the study of adsorption in HSE06 (starting from r2SCAN+rVV10's structures) predicts that the (100) MgIn2SnN4 surface (I-4) has an adsorption energy E_ads of O at the HSE06 level of -0.42 eV.